Calculated properties

Crystal, Space group, Case, Theory, Remark, Result
NiSrCl₆, R3̄, -, HSE06, -, density 2.972 g/cm³; mean distance to the nearest neighbour 2.310 Å; lattice constant a 6.307 Å; lattice constant c 17.46 Å; mean distance from the Cl site to its first shell of neighbours 2.213 Å
Ga₅AuTe₈, P4̄2m, -, r2SCAN+rVV10, -, energy above hull 9 meV/atom; cohesive energy 3.12 eV/atom; density 6.11 g/cm³; formation energy with spin-orbit coupling -0.330 eV/atom
Ti₄Na₃O₈, R3̄m, -, r2SCAN, -, bulk modulus 105 GPa
ZnSnSb₂ (zinc tin antimonide), I4̄2d, -2% biaxial strain parallel to (110), PBEsol, -, "energy relative to the unstrained cell 7.369 meV/atom; mean in-plane stress, positive in tension -1.921 GPa"
CuYSi₃, P2/m, -, r2SCAN, -, states at the Fermi level per eV per atom of its element (Y 4d) 0.21; states at the Fermi level per eV per atom of its element (Cu 3d) 0.045; states at the Fermi level per eV per atom of its element (Si 3p) 0.12
CuAu-I AlInAs₂, -, -, HSE06, -, computed band gap 1.53 eV
C₁₈H₁₅NO₄, P1̄, -, r2SCAN+rVV10, -, electron mass (at 4° from a) 1.0 m_e; electron mass (at 2° from b) 5.5 m_e; electron mass (normal to the ab plane) 17 m_e
TiCoBi₂O₆, Pm, -, HSE06, -, computed band gap 2.34 eV
KCO₂N₅, P2₁/c, -, r2SCAN, -, strongest infrared line 1419 cm-1; strongest infrared line's intensity 366 km/mol; total infrared intensity 1810 km/mol; highest polar longitudinal frequency 1563 cm-1
K₂Pb(OH)₆ (potassium hexahydroxyplumbate), R3̄, "Pb-on-K antisite, in equilibrium with the host's decomposition products", r2SCAN with HSE06 band edges, further charges may be stable, formation energy with Fermi level at valence band top (charge +1) -2.15 eV
Ge₂SiS₄, P2₁/c, -, r2SCAN+rVV10 shifted to the HSE06 gap, -, refractive index at 589 nm (along b) 2.69; refractive index at 589 nm (nearly perpendicular to the bc plane) 2.75; refractive index at 589 nm (at 3° from c) 2.83
CsTl2AcCl6, R3, -, r2SCAN shifted to the HSE06 gap+SOC, -, refractive index at long wavelengths 1.78; electronic permittivity 3.18; refractive index at 589 nm 1.83; birefringence at long wavelengths 0.023; birefringence at 589 nm 0.025; Abbe number 26